Simulation summary

compound  space group  system  method  remark  result
K2Sc2NpSe6  No. 12  -  r²SCAN+rVV10 shifted to the HSE06 gap  -  calculated absorption threshold measured from the band-gap energy 0.31 eV; direct absorption edge (α = 10 μm⁻¹) 3.10 eV; α_dir(589 nm) 0.00 per μm; ideal solar conversion efficiency of a 0.5 micron thick PV cell without phonon-assisted absorption 10.7 %
ordered Ba2Se0.5S2.5  No. 8  -  r2SCAN meta-GGA  -  frequency of the lowest Γ-point optical mode (negative values denote imaginary frequencies) 44.61 cm^-1; average high-frequency dielectric constant 5.521; directionally averaged long-wavelength refractive index 2.350
ordered Sn0.75Ge0.25O2  No. 115  at 2.5 GPa  r2SCAN meta-GGA  -  V/N 12.6 Å3/atom
Tl2Y2PaSe6  No. 12  -  r²SCAN+rVV10  -  ΔE to next VB (same spin) 1.18 eV; depth of the opposite-spin valence-band top below the VBM 1.10 eV
CV2  No. 60  at 10 GPa  r²SCAN-L  -  R(589 nm) 57.75 %; real refractive index (589 nm) 3.723; k (589 nm) 3.597; real refractive index (193 nm) 1.858; k (193 nm) 2.896
La2NiRh4Sb3  No. 115  -  r2SCAN meta-GGA  metallic, and in good metals electrons carry most of the heat  bulk/shear modulus ratio 3.51; vl 4.41 km/s; S-wave velocity VS 2.01 km/s; average sound velocity 2.26 km/s; TD 246 K; minimum lattice thermal conductivity κ_min 0.62 W/m·K
Ru2AlSn  Fm-3m  -  r2SCAN meta-GGA  -  DOS(EF) 0.31 per eV per atom
As4Se5  P21/m  at 1.5 GPa  DFT-LDA  -  V/N 23.8 Å3/atom
BeZnSi2As4  No. 82  -  r2SCAN meta-GGA  signs depend on the cell's orientation  nonlinear optical coefficient d14 -50.9 pm/V; nonlinear optical coefficient d31 -4.43 pm/V
TlInPo2  No. 140  -  r²SCAN+rVV10  -  energy above the ground-state hull 0.0 meV atom⁻¹; E_coh per atom 2.81 eV per atom; ρ_calc 8.87 g/cc; formation energy per atom including spin-orbit coupling -0.246 eV per atom
Ba4Lu6O13  No. 45  -  r2SCAN meta-GGA  -  electron m* (∥ c) 0.45 m_0; me* along a 0.50 m_0; conduction-band effective mass along b 0.64 m_0
Bi2SnS4  Pnma  -  r²SCAN with the gap of HSE06, with independent particles  -  thin-film extinction coefficient (k) at λ = 365 nm 2.21; real part of the film's complex refractive index at 365 nm 4.10
InAlSb2  P-4m2  -  HSE06 hybrid DFT  -  optical dielectric constant 11.4; refractive index 3.38; birefringence 0.003; reflectance in the transparent region below the gap 0.296; electronic contribution to the polarizability 23.6 Å³ per formula unit
Na2CaVO(PO4)2  Pnma  at 300 K  r²SCAN+U  -  frequency ω at which the normalized cumulative κL reaches 50% 71 cm^-1; frequency ω at which the normalized cumulative κL reaches 90% 203 cm^-1
DyBi2O4Cl  No. 123  -  r2SCAN meta-GGA  -  magnitude of CQ(O) 4.05 MHz; highest NQR transition frequency for O 1.08 MHz
In3Ga2P5  I-4m2  (100) surface, 8.0 Å film  DFT-LDA  doubtful: it includes the strain energy of another functional's geometry  specific surface energy 0.82 J/m²
ordered Hg0.4Zn0.6S0.8Se0.2  No. 160  -  Stillinger-Weber (force field)  -  frequency of the lowest Γ-point optical mode (negative values denote imaginary frequencies) 37.38 cm^-1
Tl2TeF  No. 12  -  r²SCAN+rVV10 shifted to the HSE06 gap  -  refractive index (589 nm, 36° from c) 3.09; refractive index for 589 nm light polarised at an angle of 37° to the a-axis 3.50; index of refraction along b at a wavelength of 589 nm 3.70
Cu4PtO5  No. 10  -  r2SCAN meta-GGA  -  K0 173 GPa
ordered GeTe0.75S0.25  No. 13  -  r²SCAN with spin–orbit coupling  -  spin-splitting energy ΔE (VB) 0.00 meV; valence-band linear Rashba/Dresselhaus spin-splitting coefficient 0.00 eV Å; CB spin splitting 0.00 meV; SOC-induced spin-splitting parameter α (conduction band) 0.00 eV Å
fluorite-type HgF2(111) on an orthorhombic BaCO3(100) substrate  -  -  r²SCAN+rVV10 with HSE06 band edges  -  valence-band edge of HgF2 above that of BaCO3 -1.47 eV; conduction-band edge of HgF2 above that of BaCO3 -5.25 eV
TaV2Al4  No. 139  -  r2SCAN meta-GGA  metallic, and in good metals electrons carry most of the heat  bulk/shear modulus ratio 1.36; vl 6.70 km/s; S-wave velocity VS 4.08 km/s; average sound velocity 4.51 km/s; TD 542 K; minimum lattice thermal conductivity κ_min 1.3 W/m·K
h-BN  -  nitrogen-on-boron antisite  r2SCAN meta-GGA  N_B(+2) may not be converged  ε(+/2+) − Ev -0.11 eV
cubic AlAs(110)/orthorhombic BaTiO3(010) interface  -  -  r²SCAN+rVV10  -  work of separation 1.62 J/m²; shortest interfacial contact distance 1.82 Å; interfacial dipole shift 2.15 eV
akimotoite (MgSiO3)  -  oxygen vacancy  r²SCAN with HSE06 band edges  -  no. of unpaired e⁻ (charge +2) 0.00; no. of unpaired e⁻ (charge +1) 1; no. of unpaired e⁻ (charge 0) 0.00; no. of unpaired e⁻ (charge -1) 1; no. of unpaired e⁻ (charge -2) 0.00
Ba2Au3Sn  No. 44  -  r2SCAN meta-GGA  -  reflectivity at 450 nm 48 %; reflectivity at 550 nm 45 %; reflectivity at 633 nm 47 %; reflectivity at 650 nm 48 %
CrN  Cmcm  -  r2SCAN meta-GGA  -  ΔE to next VB (same spin) 0.00 eV
SrIr12B6  No. 166  -  r2SCAN meta-GGA  -  electric field gradient (EFG) Vzz at strontium nuclei -4.66 ×10²¹ V/m²; EFG asymmetry parameter η at the Sr site 0.00; magnitude of CQ(Sr) 34.3 MHz; highest NQR transition frequency for Sr 5.72 MHz; electric field gradient (EFG) Vzz at boron nuclei -0.55 ×10²¹ V/m²; EFG asymmetry parameter η at the B site 0.84
Ce3ScHf2P6  No. 12  -  r2SCAN meta-GGA  -  distance between the nearest hafnium and phosphorus atoms 2.67 Å; distance between the nearest scandium and phosphorus atoms 2.69 Å; distance between the nearest cerium and phosphorus atoms 2.88 Å
LaPtGa  No. 62  -  r2SCAN meta-GGA  -  distance between the nearest platinum and gallium atoms 2.68 Å; distance between the nearest lanthanum and platinum atoms 2.99 Å
c-BN(110)/cubic GaN(110) interface  -  -  r²SCAN+rVV10  -  work of separation 1.13 J/m²; shortest interfacial contact distance 1.45 Å; interfacial dipole shift 2.05 eV
KTaB2O6  No. 31  p-type carriers  r²SCAN with spin–orbit coupling  -  Seebeck coefficient (1e+18 cm⁻³ doping, 300 K) 716 μV/K; Seebeck coefficient (1e+19 cm⁻³ doping, 300 K) 518 μV/K; Seebeck coefficient (1e+20 cm⁻³ doping, 300 K) 320 μV/K; Seebeck coefficient (1e+21 cm⁻³ doping, 300 K) 128 μV/K